Simulation summary

orthorhombic PdTa3 [Cmmm], at 12 GPa / DFT (r2SCAN) / density of states within about 0.2 eV of the Fermi level 0.859 states/eV per atom / mean Fermi velocity 4.421 10⁵ m/s
rhombohedral LuY7C3N [R3m], at 1.5 GPa / BEEF-vdW / volume 21.6 Å³ per atom